[r2SCAN] orthorhombic GaAu2Ag2Mg (No. 26): unit cell volume (12 atoms) = 211.0 Å³, volume per atom = 17.58 Å³
[r2SCAN] orthorhombic Mn4WV3 (No. 47): unit cell volume = 96.81 Å³, number of atoms in the cell = 8
[PBEsol] monoclinic LuYO3 (No. 12): unit cell volume = 257.6 Å³, number of atoms in the cell = 20
[r2SCAN] rhombohedral Zr4Y3LaO14 (No. 166): unit cell volume (hexagonal axes) = 888.2 Å³, number of atoms in the cell = 66
[r²SCANh] hexagonal LaTa7O19 (lanthanum heptatantalate) (No. 188): unit cell volume = 671.8 Å³, number of atoms in the cell = 54, volume per atom = 12.44 Å³
[PET-OMat-S (machine-learned potential)] orthorhombic Ni5Fe3Ir6 (No. 38): unit cell volume = 355.8 Å³, number of formula units Z = 2
[r2SCAN] alpha-samarium molybdate: unit cell volume (68 atoms) = 950.6 Å³, volume per atom = 13.98 Å³
[r2SCAN] K2NaP (P63/mmc): unit cell volume = 240.6 Å³, number of atoms in the cell = 8
[rigid-ion Morse (force field)] Sr2ZrSnO6 (Amm2) (remark: doubtful): unit cell volume = 279.1 Å³, number of atoms in the cell = 20
[PBEsol] trigonal RuCo (No. 156): unit cell volume (Z = 3) = 72.14 Å³, volume per atom = 12.02 Å³
[PBEsol] tetragonal Fe4Re (No. 139): unit cell volume (Z = 2) = 116.7 Å³
[r2SCAN] tetragonal HgCs2O2 (No. 139): unit cell volume (10 atoms) = 286.1 Å³
[r²SCAN+U] orthorhombic Cr2GeO4F2 (No. 62): unit cell volume (36 atoms) = 395.3 Å³
[PBE] CoPd5Tl2B2 (P4/mbm): unit cell volume = 301.0 Å³, number of atoms in the cell = 20
[PBEsol] trigonal Sn3Ni2 (No. 164): unit cell volume (5 atoms) = 92.69 Å³
[r²SCAN+rVV10] orthorhombic Bi2Zr (No. 58): unit cell volume (24 atoms) = 644.4 Å³
[PBEsol] tetragonal GeBi2Te4 (No. 119): unit cell volume (14 atoms) = 453.4 Å³
[r²SCAN+rVV10] monoclinic NaClF6 (No. 12): unit cell volume (Z = 2) = 201.6 Å³
[PBEsol] CaIrAl4Si2 (P4/mmm): unit cell volume = 143.0 Å³, number of formula units Z = 1
[r2SCAN] monoclinic AgNa2F4 (No. 14): unit cell volume (Z = 2) = 188.2 Å³, volume per atom = 13.44 Å³
[PBE] hexagonal Ga2Nb (No. 180): unit cell volume = 152.9 Å³, number of formula units Z = 3
[r²SCANh] Ga24HfGe5O48 (P2/m): unit cell volume (Z = 1) = 849.4 Å³
[PBE] Na2NiF6 (Fm-3m): unit cell volume (36 atoms) = 460.6 Å³, volume per atom = 12.79 Å³
[MACE-MPA-0+D3(BJ) (machine-learned potential)] monoclinic Si3Ge3N8 (No. 6): unit cell volume = 159.5 Å³, number of formula units Z = 1, volume per atom = 11.39 Å³
[r2SCAN] triclinic Ni2Cu3O5 (No. 1): unit cell volume (10 atoms) = 95.30 Å³, volume per atom = 9.530 Å³
[PBEsol] Ta3NbCr8 (P-4m2): unit cell volume = 161.3 Å³, number of atoms in the cell = 12
[r²SCAN+U] tetragonal FeCdF4 (No. 80): unit cell volume (24 atoms) = 300.0 Å³
[r2SCAN] monoclinic Al4PdRh (No. 12): unit cell volume = 171.8 Å³, number of atoms in the cell = 12, volume per atom = 14.32 Å³
[r2SCAN] hexagonal GaSrGe (No. 187): unit cell volume (Z = 1) = 74.25 Å³
[r²SCAN+D3(BJ)] F (R-3m) (remark: doubtful: two programs disagree under rVV10): unit cell volume (hexagonal axes) = 86.36 Å³, number of atoms in the cell = 6
[r2SCAN] tetragonal Au4Ag2Sb (No. 139): unit cell volume = 270.2 Å³, number of atoms in the cell = 14
[r2SCAN] hexagonal Mn3Ba (No. 194): unit cell volume (Z = 2) = 220.5 Å³